Calculations on Ga2Mg2O5 in Pbam with r2SCAN yield a formation energy from the elements of -2.4 eV per atom. Calculations on Al4ZnRh5 in P4/mmm with r2SCAN yield a real dielectric function ε1(633 nm) of 1.2 and an ε2 at 633 nm of 17. With r2SCAN, we obtain for the (110) surface of V5CoPt4 in P4/mmm (5.6 Å film) a γ_surf of 2.8 J/m^2. Calculations on CuAc4O7 in C2/m with r2SCAN yield a formation energy from the elements of -3.1 eV per atom.